Simulation summary

Formula	Space group	Functional	Result
SrSn2Si2	P-3m1	DFT (r2SCAN)	unit-cell volume 134.8 Å³; number of formula units Z 1; volume per atom 26.97 Å³
CsAcTh2Te4	R-3m	DFT (r2SCAN)	unit-cell volume (hexagonal axes, 24 atoms) 903.8 Å³; volume per atom 37.66 Å³
LiCuSi	Cmcm	DFT (r2SCAN)	unit-cell volume 316.8 Å³; number of formula units Z 8
La3ScI4Br4	Cm	vdW-DF-C09	unit-cell volume 808.5 Å³; number of atoms in the cell 24
CsTa3O6(SeO3)2	P-3m1	rev-vdW-DF2	unit-cell volume 282.8 Å³; number of atoms in the cell 18
Cu	Fm-3m	DFT-PBEsol	unit-cell volume 45.29 Å³; number of atoms in the cell 4; volume per atom 11.32 Å³
antifluorite magnesium plumbide	-	MACE-MPA-0 (machine-learned potential)	unit-cell volume 330.5 Å³; number of atoms in the cell 12
AgBiSCl2	Cmcm	SevenNet-l3i5+D3(BJ) (machine-learned potential)	unit-cell volume 471.0 Å³; number of formula units Z 4
C10H8ClN3O4	P2_1	r²SCAN+rVV10	unit-cell volume (52 atoms) 532.0 Å³
In2GaSb3	I-4m2	MACE-MPA-0 (machine-learned potential)	unit-cell volume (Z = 2) 407.0 Å³
Mn3In3TiSbO12	R3	r²SCAN+U	unit-cell volume (hexagonal axes, 60 atoms) 738.0 Å³; volume per atom 12.30 Å³
HfSnO4	Cmmm	DFT (LDA)	unit-cell volume 144.6 Å³; number of atoms in the cell 12